With r2SCAN meta-GGA, we obtain for RbCdClF₂ (P4mm) an in-plane (ab) hole effective mass of 3.6 m_0.